Computed values

Formula	Symmetry	Method	Result
TiAuAl	I4mm	PBEsol+DMFT	electronic heat capacity coefficient γ 4.533 mJ/(mol K²)
W-Co compound WCo5	Cmmm	PBEsol+DMFT	electronic heat capacity coefficient γ 44.352 mJ/(mol K²)
La-Co-Zn compound La4CoZn	P-1	DFT (r2SCAN)	energy above hull 50 meV/atom; cohesive energy 3.75 eV/atom; states at Fermi level 0.90 per eV per atom; unenhanced Sommerfeld coefficient 12.72 mJ/(mol K²); density 6.46 g/cm³
Ta3MoZn8	P3m1	DFT (r2SCAN)	energy above hull 0.0 meV/atom; cohesive energy 3.59 eV/atom; states at Fermi level 0.37 per eV per atom; unenhanced Sommerfeld coefficient 10.6 mJ/(mol K²); density 11.24 g/cm³; formation energy with spin-orbit coupling -0.153 eV/atom
ZnInRhO4	Imma	DFT (r2SCAN)	isochoric heat capacity (50 K) 18.9 J/(mol K); isochoric heat capacity (100 K) 51.8 J/(mol K); isochoric heat capacity (200 K) 105.0 J/(mol K); isochoric heat capacity (298 K) 134.4 J/(mol K); isochoric heat capacity (600 K) 162.4 J/(mol K); isochoric heat capacity (1000 K) 170.1 J/(mol K)
B20 RhSn	-	PBEsol+DMFT	electronic heat capacity coefficient γ 1.390 mJ/(mol K²)
silver niobium sulfide Ag3NbS4	P-43m	r2SCAN+rVV10	isochoric heat capacity (50 K) 66.4 J/(mol K); isochoric heat capacity (100 K) 116.0 J/(mol K); isochoric heat capacity (200 K) 164.8 J/(mol K); isochoric heat capacity (298 K) 182.4 J/(mol K); isochoric heat capacity (600 K) 195.2 J/(mol K); isochoric heat capacity (1000 K) 197.6 J/(mol K)
TiMnP	P-62m	DFT (r2SCAN)	energy above hull 34 meV/atom; cohesive energy 4.79 eV/atom; states at Fermi level 0.49 per eV per atom; unenhanced Sommerfeld coefficient 3.45 mJ/(mol K²); density 5.73 g/cm³
LuInSi2O7	C2	DFT (r2SCAN)	mean linear thermal expansion coefficient at 300 K 1.885 10⁻⁶/K; mean Grüneisen parameter at 300 K 0.393; heat capacity at constant pressure at 300 K 186.8 J/(mol K); entropy at 298.15 K 186.4 J/(mol K)
Ga8As7N	F-43m	DFT (r2SCAN)	isochoric heat capacity (50 K) 101 J/(mol K); isochoric heat capacity (100 K) 222 J/(mol K); isochoric heat capacity (200 K) 331 J/(mol K); isochoric heat capacity (298 K) 365 J/(mol K); isochoric heat capacity (600 K) 390 J/(mol K); isochoric heat capacity (1000 K) 395 J/(mol K)
vanadium gallium nitride V3Ga2N	P4132	r2SCAN+rVV10, quasi-harmonic to first order, at constant pressure, with the electrons' part, if any	heat capacity at constant pressure at 300 K by r2SCAN 131.4 J/(mol K)
vanadium tungsten molybdenum germanide VWMoGe6	Fmm2	PBEsol+DMFT	electronic heat capacity coefficient γ 11.052 mJ/(mol K²)